Formula  Space group  System  lab value  Functional  Remark  Result
TaNiRh  C2  -  -  DFT-PBEsol  -  theoretical density 13.65 g/cm3; average nearest-neighbor distance 2.606 Å; average distance from Rh to its 12 nearest neighbors 2.743 Å; average distance from Ni to its 12 nearest neighbors 2.732 Å
Zr0.51Ti0.28La0.21O1.895 glass  -  -  -  r2SCAN+rVV10  a learned potential made the glass  density (d) 5.302 g/cm3; E 121.754 GPa; mean cationic coordination number ⟨CN⟩ 6.495; mean bond length 2.189 Å; energy of formation -3.614 eV per atom
As12Ge6Se31.2Te50.8 glass  -  -  -  a learned potential  -  mass per unit volume 5.046 g/cm3; atomic number density ρ0 29.549 atoms/nm³; average coordination 2.353
cubic trihafnium tetranitride  I-43d  +3% [110] uniaxial strain  unstrained Hf3N4 (cubic (c-Hf3N4), I-43d): density 13.06 g/cm³  hybrid DFT (HSE06)  -  theoretical density 12.90 g/cm3; average nearest-neighbor distance 2.174 Å; shortest Hf–X distance (X in the first shell) 2.167 Å; largest Hf–ligand distance in the first coordination shell 2.619 Å; average transverse strain -0.724 %
RuNdO3 perovskite  -  -  -  DFT (r2SCAN)  -  theoretical density 7.97 g/cm3; decomposition energy (negative if stable) 49 meV per atom
Mn4BeAlB4  Pmma  -  -  DFT (r2SCAN)  -  theoretical density 5.51 g/cm3; decomposition energy (negative if stable) 41 meV per atom; cohesive energy per atom 4.87 eV per atom; total density of states (TDOS) at EF 0.39 per eV per atom
Ti0.37Hf0.32Al0.31O1.845 glass  -  -  -  r2SCAN+rVV10  a learned potential made the glass  mass per unit volume 5.69 g/cm3
orthorhombic NiLa4O8  Cmmm  -  -  r2SCAN+U  -  theoretical density 6.87 g/cm3